According to DFT (LDA), trigonal Ti4Sn2CP (space group P-3m1, no. 164) (1 + 1 superlattice) (remark: doubtful: it includes the strain energy of another functional's geometry) has a formation energy from the elements of -0.81 eV/atom.
According to r²SCAN+rVV10, trigonal InGeTe3 (space group P-31m, no. 162) has a formation energy from the elements of -0.27 eV/atom.
According to r²SCAN+rVV10, orthorhombic FrAlBr4 (space group Pnma, no. 62) has a formation energy from the elements of -1.61 eV/atom.
At the r²SCAN+rVV10 level, Ba6PS3Cl2 (space group C2/m) shows a formation energy from the elements of -2.28 eV/atom.
According to r²SCAN+rVV10, tetragonal K2PdAt4 (space group P4/mmm, no. 123) has a formation energy from the elements of -0.85 eV/atom.
According to DFT (r2SCAN), tetragonal K2CuP2O7 (space group P-421m, no. 113) has a formation energy from the elements of -2.20 eV/atom.
According to DFT (r2SCAN), pyrite PtN2 has a formation energy from the elements of 0.35 eV/atom.
According to rSCAN, tetragonal Mo4GaGe (space group P4/mmm, no. 123) (remark: doubtful: it includes the strain energy of another functional's geometry) has a formation energy from the elements of -0.07 eV/atom.
At the rev-vdW-DF2 level, monoclinic GaSb3S2Se2Te2 (space group Cm, no. 8) shows a formation energy from the elements of -0.28 eV/atom.
At the r²SCAN+U+rVV10 level, tetragonal Cs2MnCl2F2 (space group I4/mmm, no. 139) shows a formation energy from the elements of -2.51 eV/atom.
According to hybrid DFT (HSE06), K2Au4AsP (space group Pc) (2 + 2 superlattice) (remark: doubtful) has a formation energy from the elements of -0.38 eV/atom.
According to DFT-PBEsol, Pt2Mo-type VNi2 has a formation energy from the elements of -0.27 eV/atom.